With DFT (r2SCAN), we obtain for Li3Lu3Sn2Ge (P-62m) (no spin) a density of 7.32 g/cm³, a cohesive energy of 3.79 eV/atom and a states at Fermi level of 0.03 per eV per atom.

Calculations on Ag2WS4 (#121) with rev-vdW-DF2 yield a density of 5.18 g/cm³ and an energy above competing phases of 116 meV/atom.

Calculations on BaAuIn3 (I4mm) with DFT (r2SCAN) yield a density of 8.09 g/cm³, an energy above competing phases of -30 meV/atom, a cohesive energy of 3.15 eV/atom and a states at Fermi level of 0.39 per eV per atom.

Calculations on NaCuZrS3 (#63) with DFT (r2SCAN) yield a density of 3.87 g/cm³ and a cohesive energy of 4.67 eV/atom.

Calculations on GdOs2 (P63/mmc) with DFT (PBE) yield a density of 16.25 g/cm³, an energy above competing phases of -144 meV/atom, a cohesive energy of 7.07 eV/atom and a states at Fermi level of 1.10 per eV per atom.

With DFT (r2SCAN), we obtain for Ta4MoC5 (#87) a density of 13.31 g/cm³, an energy above competing phases of 57 meV/atom, a cohesive energy of 8.08 eV/atom and a states at Fermi level of 0.32 per eV per atom.

Calculations on Li2CrCl4 (#74) with r2SCAN+U yield a density of 2.41 g/cm³ and an energy above competing phases of 32 meV/atom.

With DFT (r2SCAN), we obtain for LaCm3O6 (C2/m) a density of 10.55 g/cm³, an energy above competing phases of 8 meV/atom and a cohesive energy of 6.77 eV/atom.

With DFT (r2SCAN), we obtain for Ba5PdAlPb (#69) a density of 5.23 g/cm³, a cohesive energy of 3.05 eV/atom and a states at Fermi level of 0.70 per eV per atom.

Calculations on LiBS2 (I-42d) with DFT (r2SCAN) yield a density of 2.30 g/cm³, an energy above competing phases of 3 meV/atom and a cohesive energy of 4.34 eV/atom.

With DFT (r2SCAN), we obtain for Cs3Al2F9 (R-3m) a density of 4.57 g/cm³, an energy above competing phases of 111 meV/atom and a cohesive energy of 4.69 eV/atom.

With DFT (r2SCAN), we obtain for Cu2SnS4 (#166) a density of 4.59 g/cm³, an energy above competing phases of 35 meV/atom, a cohesive energy of 3.63 eV/atom and a states at Fermi level of 0.26 per eV per atom.